DFT results

Within r²SCAN+D3(BJ), ZrSHCl [R3m] is found to have a cell volume V (hexagonal axes, Z = 3) of 203.0 Å³.

Within r²SCAN+D4, (PSBr3)2(Br2) [P-1] is found to have a unit-cell volume (12 atoms) of 397.6 Å³ and a volume per atom of 33.13 Å³.

Within AM05, C1b NiMnSb is found to have a volume of the conventional unit cell of 196.6 Å³, a number of atoms in the cell of 12 and a volume per atom of 16.38 Å³.

CuPd4Sr2As3 [P-4m2] was studied in r2SCAN meta-GGA, where its conventional cell volume (Z = 1) equals 194.1 Å³ and its volume per atom equals 19.41 Å³.